When Zr6TiRh5 (Immm) is calculated with r²SCAN, the energy above hull is 77 meV/atom, the cohesive energy is 6.18 eV/atom, the states at Fermi level is 0.81 per eV per atom, the unenhanced Sommerfeld coefficient is 22.8 mJ/(mol K²) and the density is 8.54 g/cm³.